DFT results

Crystal  Space group  Functional  Remark  Result
SnGe$_{2}$O$_{6}$  C2, monoclinic  rigid-ion Morse (force field)  -  cell volume V (Z = 2) 326.9 Å³; volume per atom 18.16 Å³
V$_{2}$CuLiO$_{6}$  C2/c, monoclinic  PBE+U  -  volume of the unit cell 658.8 Å³; number of formula units Z 4
B2 CoTi  -  revPBE  -  unit cell volume (Z = 1) 27.16 Å³
MgLi$_{2}$Cl$_{4}$  Imma, orthorhombic  r2SCAN meta-GGA  -  unit cell volume (28 atoms) 564.8 Å³
M'-type lutetium orthotantalate  -  r2SCAN meta-GGA  -  cell volume V (Z = 2) 143.5 Å³
RuTiHf$_{2}$N$_{4}$  P2/m, monoclinic  r2SCAN+SOC  -  unit cell volume (Z = 1) 85.55 Å³; volume per atom 10.69 Å³
Ni$_{6}$FeScLu  R$\bar{3}$m, rhombohedral  r2SCAN meta-GGA  -  conventional cell volume (hexagonal axes) 717.1 Å³; number of atoms in the cell 54
Pb$_{2}$OF$_{2}$  C2/m, monoclinic  rev-vdW-DF2  -  conventional cell volume 408.1 Å³; number of atoms in the cell 20; volume per atom 20.40 Å³
TaNaS$_{2}$  P$\bar{6}$m2, hexagonal  r2SCAN meta-GGA  -  unit cell volume 70.92 Å³; number of atoms in the cell 4
CoSi  C2/m  DFT-LDA  -  cell volume 82.59 Å³; number of atoms in the cell 8; volume per atom 10.32 Å³
AgCuMg$_{6}$  I4/mmm, tetragonal  DFT (PBEsol)  -  volume of the conventional unit cell (Z = 2) 309.5 Å³; volume per atom 19.34 Å³
Heusler ScPd2In  Fm-3m  DFT-LDA  -  unit-cell volume 263.9 Å³; number of formula units Z 4
AlP$_{2}$  P6/mmm, hexagonal  SevenNet-0 (machine-learned potential)  doubtful: it relaxed to a cell whose proportions differ from the given one's by over 8%  cell volume 51.18 Å³; number of formula units Z 1
Ti2MoSi  Ama2  PET-MAD-S 1.6 (machine-learned potential)  -  unit cell volume (16 atoms) 238.4 Å³
NiMg$_{2}$Si  P6$_{3}$/mmc, hexagonal  MACE-MPA-0 (machine-learned potential)  -  volume of the unit cell 125.5 Å³; number of atoms in the cell 8; volume per atom 15.68 Å³
Zn$_{2}$CuPd$_{3}$  P4/mmm, tetragonal  r2SCAN meta-GGA  -  volume of the unit cell (6 atoms) 81.84 Å³; volume per atom 13.64 Å³
CdPbSe$_{2}$  P3m1, trigonal  PET-OMat-S (machine-learned potential)  -  cell volume (4 atoms) 139.7 Å³; volume per atom 34.91 Å³
cesium strontium bromide (CsSrBr$_{3}$)  P1, triclinic  DFT (PBE)  -  volume of the unit cell 219.0 Å³; number of atoms in the cell 5; volume per atom 43.80 Å³
wurtzite carborundum  -  DFT (PBE)  -  conventional cell volume 42.01 Å³; number of atoms in the cell 4; volume per atom 10.50 Å³
diantimony trisulfide (Sb$_{2}$S$_{3}$)  R$\bar{3}$m, rhombohedral  vdW-DF-cx  -  unit cell volume (hexagonal axes) 362.8 Å³; number of atoms in the cell 15
CoPdP  P4/nmm  WC  -  cell volume 74.05 Å³; number of formula units Z 2
OsIn$_{36}$Te$_{17}$Se$_{18}$  Cm, monoclinic  r2SCAN+rVV10  -  volume of the unit cell 4571 Å³; number of atoms in the cell 144
Pt$_{3}$ReY$_{2}$Si$_{4}$  P$\bar{4}$m2, tetragonal  HSE12  -  cell volume 169.2 Å³; number of atoms in the cell 10
BiZn$_{2}$Ba$_{4}$AsSb$_{2}$  Pm, monoclinic  PET-MAD-S 1.6 (machine-learned potential)  -  cell volume V (Z = 1) 350.6 Å³